1. YMg11Pd (#12): DFT (r2SCAN) interband ε2 (3 eV) 7.4, interband ε2 (5 eV) 2.0
2. TlAg2AsSe4 (#23): r2SCAN+rVV10 interband ε2 (3 eV) 7.4, interband ε2 (5 eV) 11
3. MgZnGa6 (P4/mmm): DFT (r2SCAN) interband ε2 (0.5 eV) 161, interband ε2 (0.75 eV) 161, interband ε2 (1 eV) 136, interband ε2 (1.25 eV) 76, interband ε2 (1.5 eV) 46, interband ε2 (2 eV) 18
4. Y2ScZrBi4 (#10): r2SCAN+rVV10 interband ε2 (0.5 eV) 8.5, interband ε2 (0.75 eV) 10, interband ε2 (1 eV) 11, interband ε2 (1.25 eV) 11, interband ε2 (1.5 eV) 13, interband ε2 (2 eV) 17
5. SrPtZn6 (#123): DFT (r2SCAN) interband ε2 (3 eV) 7.7, interband ε2 (5 eV) 4.0
6. Ti3Mn3Ge2Si (#189): DFT (r2SCAN) interband ε2 (3 eV) 15, interband ε2 (5 eV) 8.4
7. Pd2TiSb (#123): DFT (r2SCAN) interband ε2 (3 eV) 20, interband ε2 (5 eV) 7.0
8. Ta3W2Ir (#123): DFT (r2SCAN) interband ε2 (0.5 eV) 56, interband ε2 (0.75 eV) 62, interband ε2 (1 eV) 61, interband ε2 (1.25 eV) 45, interband ε2 (1.5 eV) 39, interband ε2 (2 eV) 29